We ran r2SCAN meta-GGA on Pd4In3GaSb4 (P-43m) and found that its net magnetic moment is 0.00 μB per formula unit.
We ran DFT-LDA on Ta4NiSi (I422) and found that its net magnetic moment is 0.00 μB per formula unit.
When Zr2AsTe2 (R-3m) is calculated with r²SCAN+D4, the net magnetic moment is 0.00 μB per formula unit.
When TaWCo4 (P-3m1) is calculated with DFT (PBE), the net magnetic moment is 0.01 μB per formula unit.
When NiMnF8 (nickel manganese fluoride) (Imm2) is calculated with r2SCAN meta-GGA, the net magnetic moment is 0.00 μB per formula unit.
When Fe3VO6 (iron vanadium oxide) (Pna21) is calculated with r2SCAN meta-GGA, the net magnetic moment is 3.0 μB per formula unit.
We ran r2SCAN meta-GGA on TaMo2S6 (tantalum molybdenum sulfide) (P3m1) (remark: the magnetic order is undecided) and found that its net magnetic moment is 0.59 μB per formula unit.
When the Sc-Os-Cd compound Sc2OsCd (Fm-3m) is calculated with r2SCAN meta-GGA, the net magnetic moment is 0.00 μB per formula unit.
When YSBr (Pmmn) is calculated with rev-vdW-DF2, the net magnetic moment is 0.00 μB per formula unit.
We ran DFT-LDA on manganese metastannate (R3c) (remark: not the ground state) and found that its net magnetic moment is 4.96 μB per formula unit.
We ran r2SCAN meta-GGA on MoReSe4 (P-6m2) (remark: another spin order may be lower) and found that its net magnetic moment is 1.00 μB per formula unit.
When the Na-Ca-Pt compound Na2CaPt2 (I4/mmm) is calculated with r2SCAN meta-GGA, the net magnetic moment is 0.00 μB per formula unit.
We ran DFT (PBEsol) on BaLaFeO4 (barium lanthanum iron oxide) (I4mm) (remark: other calculations of this phase find no net moment) and found that its net magnetic moment is 3.45 μB per formula unit.
We ran r2SCAN meta-GGA on C15 NbCo2 and found that its net magnetic moment is 3.34 μB per formula unit.
We ran DFT (PBEsol) on Fe9ZnCd2 (Cmmm) (remark: doubtful; another spin order may be lower) and found that its net magnetic moment is 9.96 μB per formula unit.
When the Ca-Fe-Sn compound Ca4FeSn8 (Pmm2) is calculated with r2SCAN meta-GGA, the net magnetic moment is 0.00 μB per formula unit.
We ran r²SCAN+U+rVV10 on FeBrCl5 (C2) and found that its net magnetic moment is 0.00 μB per formula unit.
We ran r2SCAN meta-GGA on HfTa3C4 (hafnium tantalum carbide) (Pm-3m) and found that its net magnetic moment is 0.00 μB per formula unit.
We ran r2SCAN meta-GGA on ScZr3N5 (P-1) and found that its net magnetic moment is 0.00 μB per formula unit.
We ran HSE06 hybrid DFT on Cu2MgGeO4 (P2/m) and found that its net magnetic moment is 0.00 μB per formula unit.
When MnFe8Pt3 (P2/m) is calculated with HSE06 hybrid DFT (remark: not the ground state), the net magnetic moment is 30.41 μB per formula unit.
When Cu2ZnSiSeS3 (Pc) is calculated with r2SCAN meta-GGA, the net magnetic moment is 0.00 μB per formula unit.
We ran HSE06 hybrid DFT on W2Co3Cu (R-3m) (remark: another spin order may be lower) and found that its net magnetic moment is 6.89 μB per formula unit.
We ran mTASK on molybdenum trichloride (R-3c) and found that its net magnetic moment is 0.00 μB per formula unit.